formula, symmetry, system, functional, remark, result
C24H20N2O12, "P-1, No. 2", -, r2SCAN+rVV10, -, elastic constant (C24) 12.6 GPa; elastic constant (C25) -9.1 GPa; elastic constant (C26) 3.2 GPa; elastic constant (C34) 8.6 GPa; elastic constant (C35) -6.8 GPa; elastic constant (C36) -3.2 GPa
Ge3MoF9, "Cc, No. 9", -, r2SCAN+U, -, electron mass within layers 1.8 m_e; electron density of states mass 1.8 m_e; effective density of conduction states at 300 K 5.9e+19 per cm³; distance to the next conduction band of its spin 0.16 eV; distance to the conduction bottom of the other spin 0.10 eV; hole mass 9.1 m_e
ZrSiO4, -, "Fe migration by the interstitial mechanism, zircon-type, charge 0, unpaired electrons: 2", RPA+ on HSE06's orbitals, this method missed its lab check, migration barrier (along [0 0 1]) 0.42 eV
Sr2Eu2P2O, "I4/mmm, No. 139", -, r2SCAN+rVV10, -, absorption of a small sphere in water (400 to 700 nm) 6.6 μm²/μm³; absorption of a small sphere in water (700 to 1350 nm) 6.0 μm²/μm³
SrBi4O6Br2, I4/mmm, -, r2SCAN+D3(BJ), -, volume 19.0 Å³/atom
ZnIn2SnN4, "Pmn21, No. 31", -, "Meep, on r2SCAN+rVV10 with the gap of HSE06", -, wire-grid extinction ratio at 193 nm 46.5 dB; wire-grid transmittance at 193 nm 28 %
CrTaF6, I4/mmm, "(101) surface, ending in 2 F over F, from the bulk band edges", hybrid DFT (HSE06), -, surface electron affinity 3.30 eV
ZnGaF5, Immm, -, DFT (r2SCAN), -, energy above hull 60 meV/atom; cohesive energy 3.95 eV/atom; density 4.40 g/cm³
La2Pt4Al3, "Cmce, No. 64", -, DFT (r2SCAN), -, interband ε2 (0.5 eV) 78; interband ε2 (0.75 eV) 63; interband ε2 (1 eV) 44; interband ε2 (1.25 eV) 33; interband ε2 (1.5 eV) 21; interband ε2 (2 eV) 17
CuAl2O4, "I41/amd, No. 141", temperature: 600 K, DFT (r2SCAN), -, lattice thermal conductivity (a) 3.5 W/(m K); lattice thermal conductivity (b) 3.5 W/(m K); lattice thermal conductivity (c) 3.5 W/(m K)
Na6PbBr8, Fm-3m, -, r2SCAN+rVV10, -, bulk modulus 20 GPa
HgZnSeS, "R3m, No. 160", -, HSE06 + SOC, -, undoped Seebeck coefficient with scattering by density of states (900 K) -650 μV/K